[r2SCAN] CeNiRhAs2 (P4/nmm): formation energy per atom = -0.94 eV per atom
[SOGGA] TaZr3 (Pmm2, No. 25): formation energy per atom = 0.13 eV per atom
[SevenNet-l3i5 (machine-learned potential)] Ga2Al3NP4 (R3m, No. 160): formation energy per atom = -0.52 eV per atom
[PBE] Lu5Sn3 (P63/mcm, No. 193): formation energy per atom = -0.65 eV per atom
[BEEF-vdW] PbSn5Se6 (C2/m, No. 12): formation energy per atom = -0.48 eV per atom
[r²SCAN+U] Bi2CoMnO6 (R3, No. 146): formation energy per atom = -1.50 eV per atom
[r2SCAN] ZnMoN2 (P3m1, No. 156): formation energy per atom = -0.40 eV per atom
[r2SCAN] VCr2Pt9 (P4/mmm, No. 123): formation energy per atom = -0.41 eV per atom
[r2SCAN] NaSmS2 (R-3m, No. 166): formation energy per atom = -2.11 eV per atom
[r2SCAN] SrZn2GaGe (Imm2): formation energy per atom = -0.42 eV per atom
[r²SCAN+U] zinc-blende CoO: formation energy per atom = -1.22 eV per atom; vs experimental value: CoO (cubic, Fm-3m): formation enthalpy -237.9 kJ/mol, or -1.233 eV/atom (298.15 K)
[r2SCAN] LaPd2Sn2 (P21/m, No. 11): formation energy per atom = -0.86 eV per atom
[B3LYP] Re2P (Pnma, No. 62): formation energy per atom = -0.22 eV per atom
[r2SCAN] spinel Hf3N4: formation energy per atom = -1.86 eV per atom
[LDA] InAlP2 (Pmmn, No. 59): formation energy per atom = -0.19 eV per atom
[vdW-DF] VW2NbSi4 (Pmm2, No. 25) (remark: doubtful: it includes the strain energy of another functional's geometry): formation energy per atom = 0.00 eV per atom